First-principles data

Q: What does HSE06 give for the cesium lead palladium fluoride CsPbPdF$_6$ (Imma, orthorhombic)?
A: The calculated band gap is 2.93 eV.

Q: What does r2SCAN give for the yttrium iridium silicide Y$_2$IrSi$_2$ (C2/m, monoclinic)?
A: The density of states within about 0.2 eV of the Fermi level is 0.592 states/eV per atom.

Q: What does r2SCAN give for ScOsGe (P-62m)?
A: The mean interband ε2 from 800 to 2500 nm is 10.

Q: What does r2SCAN+DMFT at 600 K with a fixed double counting give for the iron cobalt silicide Fe$_6$CoSi (R3m, rhombohedral) (double counting: fixed, bands: r2scan, kelvin: 600)?
A: The magnetic ions' share of the states at the poorer edge of the gap by DMFT, taken as 0 if there is no gap or a wide band sets it is 0.00 % and the mean lasting moment of the Fe atoms by DMFT is 1.64 μB.

Q: What does r2SCAN give for the strontium magnesium silicide SrMgSi$_2$ (Pnma, orthorhombic)?
A: The absorption of a small sphere in water (400 to 700 nm) is 10 μm²/μm³ and the absorption of a small sphere in water (700 to 1350 nm) is 5.4 μm²/μm³.

Q: What does r2SCAN give for the Sr-Ir-Zn compound Sr$_2$Ir$_5$Zn$_{12}$ (R$\bar{3}$m, rhombohedral)?
A: The states at the Fermi level is 0.56 per eV per atom.

Q: What does PET-OMAD-S (machine-learned potential) give for CaO (calcium oxide) (-2.4% uniaxial deformation along [110])?
A: The energy relative to the unstrained cell is 4.634 meV/atom and the uniaxial stress, positive in tension is -4.666 GPa.

Task: estimate the MACE-MPA-0 (machine-learned potential) result for the Au-Ni-In compound Au$_7$Ni$_2$In$_2$ (Immm, orthorhombic) (remark: without LO-TO splitting).
Answer: highest zone-center phonon frequency 146 cm-1